Calculated properties

When Y3Au2Ga (P4/mmm) is calculated with PET-MAD-S 1.6 (machine-learned potential), the conventional cell volume (Z = 1) is 138.4 Å³. When Ti5ZnGa2 (I4/mmm) is calculated with PBEsol, the volume of the unit cell (Z = 2) is 245.6 Å³ and the volume per atom is 15.35 Å³. When Pb2SnSiP4 (I-4) is calculated with MS0, the cell volume V is 405.6 Å³ and the number of atoms in the cell is 16. We ran SevenNet-l3i5 (machine-learned potential) on IrRu3 (P63/mmc) and found that its unit cell volume is 112.7 Å³ and its number of atoms in the cell is 8. When Bi3SbTe6 (Pm) is calculated with LDA, the volume of the unit cell is 324.4 Å³ and the number of atoms in the cell is 10. When Mg3Zn3SSe2Te3 (Pm) is calculated with r2SCAN, the cell volume V is 323.8 Å³ and the number of atoms in the cell is 12. We ran MACE-MPA-0 (machine-learned potential) on CdSbS2Br (C2/m) and found that its volume of the unit cell (Z = 4) is 528.2 Å³. When KIr4Zn2P2 (P4/mmm) is calculated with r2SCAN, the cell volume (9 atoms) is 155.1 Å³.